Cd3Hg2Se5 (P3m1) by r2SCAN+rVV10 -> unit cell volume 858.9 Å³, number of formula units Z 3, volume per atom 28.63 Å³
PtTe (Cmcm) by HSE06 hybrid DFT -> conventional cell volume (8 atoms) 176.7 Å³
CH4NaO7P2Sm (P21/c) by r2SCAN+rVV10 -> cell volume V (Z = 4) 660.5 Å³, volume per atom 10.32 Å³
MgO5Zn4 (Imm2) by r2SCAN meta-GGA -> volume of the unit cell (20 atoms) 237.0 Å³, volume per atom 11.85 Å³
HfN4Ti3 (Cmmm) by PET-OMAD-S (machine-learned potential) -> conventional cell volume 157.8 Å³, number of formula units Z 2, volume per atom 9.860 Å³
niobium iron antimonide (F-43m) by PBEsol+U -> unit cell volume 202.1 Å³, number of atoms in the cell 12
rubidium silanide (P21/m) by PET-OMAD-S (machine-learned potential) -> unit-cell volume (Z = 2) 169.7 Å³
C4VW3 (Cmm2) by r2SCAN meta-GGA -> unit cell volume (Z = 2) 162.1 Å³, volume per atom 10.13 Å³
Pb3SSeTe (I4mm) by RPBE -> cell volume (12 atoms) 396.7 Å³
tin(IV) sulfide (P63/mmc) by PBE+D3(BJ) -> volume of the unit cell 132.5 Å³, number of formula units Z 2, volume per atom 22.08 Å³
thallium monoselenide (I4/mcm) by PET-OMAD-S (machine-learned potential) -> volume of the unit cell 439.9 Å³, number of formula units Z 8
lead hafnate (P4mm) by PET-OMat-S (machine-learned potential) -> cell volume 72.53 Å³, number of atoms in the cell 5
Ba2GeSe4 (Ama2) by r2SCAN+rVV10 -> volume of the unit cell 896.8 Å³, number of formula units Z 4
AgZn5 (P-62m) by PBEsol+D3(BJ) -> unit-cell volume 82.06 Å³, number of atoms in the cell 6, volume per atom 13.68 Å³
SbVZr (I4/mmm) by SevenNet-l3i5 (machine-learned potential) -> unit cell volume 234.2 Å³, number of atoms in the cell 12
CaLa2In (P4/mmm) by r2SCAN meta-GGA -> conventional cell volume 137.6 Å³, number of atoms in the cell 4
AuGeLi2 (F-43m) by GGA-PBEsol -> volume of the conventional unit cell 232.0 Å³, number of formula units Z 4, volume per atom 14.50 Å³
Sc4SiSe3 (I4/mmm) by SevenNet-0 (machine-learned potential) -> cell volume V 334.4 Å³, number of atoms in the cell 16
AlBNP (Pmm2) by r2SCAN meta-GGA -> volume of the conventional unit cell (Z = 1) 44.64 Å³, volume per atom 11.16 Å³
Te2TlY (C2/m) by PET-OMAD-S (machine-learned potential) -> unit-cell volume (8 atoms) 263.1 Å³
iridium triantimonide (Im-3) by r2SCAN0 -> cell volume V (32 atoms) 789.1 Å³
K3NdO8V2 (P21/m) by r2SCAN meta-GGA -> unit cell volume 442.4 Å³, number of atoms in the cell 28
ZrNb2O7 (Pnna) by r2SCAN+rVV10 -> unit cell volume (Z = 4) 490.0 Å³
Li2SiSSe2 (Imm2) by r2SCAN meta-GGA -> unit-cell volume (12 atoms) 256.0 Å³